DFT results

- TiIr in Pm-3m: PBEsol near-Fermi-level density of states (DOS, window half-width ≈ 0.2 eV) 1.667 states/eV per atom, total-energy difference E − E_Cmmm 110.0 meV atom⁻¹
- FeNi2InN (iron nickel indium nitride) in P4/mmm, #123: r2SCAN principal EFG component Vzz at the In site 3.79 ×10²¹ V/m², asymmetry parameter of the electric field gradient at In 0.00, magnitude of e²qQ/h at the In site 70.7 MHz, highest In NQR frequency 11.8 MHz, principal EFG component Vzz at the N site -1.46 ×10²¹ V/m², asymmetry parameter of the electric field gradient at N 0.00
- intermetallic Y2Pt5Cu5 in Pmmm, #47: r2SCAN absorption cross section per unit volume of a small sphere in water from 400 to 700 nm 19 μm²/μm³, absorption cross section per unit volume of a small sphere in water from 700 to 1350 nm 4.4 μm²/μm³
- C30H22Br8Cd2N4O12 in P-1: r²SCAN+rVV10 modulus of elasticity in shear 7.3 GPa, modulus of elasticity 19.6 GPa, transverse contraction ratio 0.34, volumetric mass density 2.63 g/cm^3, bulk modulus 17.0 GPa, universal anisotropy index (5G_V/GR + KV/KR − 6) 5.2
- Sr5Ag2N (strontium silver nitride) in Fmmm, #69: r²SCAN+rVV10 plasma frequency 2.66 eV, vF,rms 3.69 ×10⁵ m/s, ρ·λ 27.2 ×10⁻¹⁶ Ω m², ωp,min 2.31 eV, largest principal value of ωp 3.11 eV, product of resistivity and electron mean free path along the most favourable axis 20.4 ×10⁻¹⁶ Ω m²
- intermetallic BaAu4Sn in Cmcm, #63: r2SCAN imaginary dielectric function ε2 (interband only) at 3 eV 11, imaginary dielectric function ε2 (interband only) at 5 eV 5.0
- Ba2Zn6Si3 (barium zinc silicide) in P-62m, #189: r2SCAN atomic volume 20.8 A^3/atom
- TiIrSi (titanium iridium silicide) in Pnma, #62: MGGAC near-Fermi-level density of states (DOS, window half-width ≈ 0.4 eV) 0.595 states/eV per atom
- C12H44Cl12In2N6O4 in P-1, #2: r²SCAN + SOC VB spin splitting 0.00 meV, valence-band spin-splitting coefficient α 0.00 eV Å, spin-orbit-induced spin splitting in the conduction band 0.00 meV, conduction band spin splitting parameter αc 0.00 eV Å
- intermetallic La2Au3AgAl4 in P-4m2, #115, V_Au (q = 0) center (5-fold site), 30-atom supercell: r2SCAN near-Fermi-level density of states (DOS, window half-width ≈ 0.4 eV) 0.538 states/eV per atom
- CsKRuO4 (cesium potassium ruthenium oxide) in P2_1/m, #11: r2SCAN θCW -12 K
- HfZr3W8 in R3m: r2SCAN W–W nearest-neighbor distance 2.69 angstrom, shortest Hf–W distance 3.15 angstrom, shortest Zr–W distance 3.15 angstrom